{"formula": "TiCrAl6", "sg": "P4/mmm", "xc": "DFT-r2SCAN", "log moment slope with log volume": 0.66, "hydrostatic bulk modulus [GPa]": 110}